DFT results

## trigonal Pb<sub>4</sub>Cu<sub>2</sub>Se<sub>5</sub> (space group P-3m1)
r²SCAN results
cell volume (Z = 1): 281.9 Å³
volume per atom: 25.63 Å³

## BaSiAs2 (space group I-42d)
HSE06+D3 results
unit cell volume: 407.2 Å³
number of formula units Z: 4
volume per atom: 25.45 Å³